First-principles data

compound & symmetry & functional & result \\
\hline
Sr$_2$Au$_3$Si & Pmm2 & HSE12s+SOC & unit cell volume 150.2 Å³; number of formula units Z 1 \\
ordered MgAl$_{0.5}$Ga$_{1.5}$O$_4$ & R-3m & HSE06 & cell volume (hexagonal axes) 426.0 Å³; number of atoms in the cell 42 \\
K$_2$S$_2$O$_6$ & P321 & r²SCAN & unit-cell volume 520.8 Å³; number of atoms in the cell 30 \\
WMoS2Se2 & P-6m2 & optB88-vdW & conventional cell volume 119.5 Å³; number of formula units Z 1 \\
BaLaFe2O6 & P4/mmm & r2SCAN+U & unit cell volume 122.0 Å³; number of atoms in the cell 10 \\
PdNiBiSb & P3m1 & PET-OMat-S (machine-learned potential) & cell volume (4 atoms) 81.47 Å³ \\
RuO$_2$ & P4$_2$/mnm & PET-OMAD-S (machine-learned potential) & volume of the unit cell 61.75 Å³; number of atoms in the cell 6 \\
Zr$_2$Ag & I4/mmm & PBE0 & unit cell volume (6 atoms) 128.5 Å³ \\